compound; symmetry; functional; result
yttrium titanium nitride (YTiN2); R-3m; r2SCAN meta-GGA; unit cell volume (hexagonal axes, 12 atoms) 140.6 Å³
Sc5Sb4Se; I4/m; PET-OMAD-S (machine-learned potential); "unit cell volume (Z = 2) 469.9 Å³; volume per atom 23.49 Å³"
PbBr2; Pnnm; r²SCAN+rVV10; unit cell volume (Z = 2) 216.8 Å³
zinc-blende CuBr; -; PET-OMat-S (machine-learned potential); unit cell volume (8 atoms) 185.4 Å³
Sr5As3H; P6_3/mcm; DFT (PBEsol); "unit cell volume (Z = 2) 478.9 Å³; volume per atom 26.61 Å³"
rubidium copper scandium chloride (Rb2CuScCl6); Fm-3m; r²SCAN+U+rVV10; "unit cell volume 993.2 Å³; number of formula units Z 4; volume per atom 24.83 Å³"
yttrium gold silicide (YAuSi); P6_3mc; MACE-MPA-0 (machine-learned potential); unit cell volume (Z = 2) 123.6 Å³
ScCuIn; P-62m; MACE-MPA-0 (machine-learned potential); unit cell volume (Z = 3) 170.3 Å³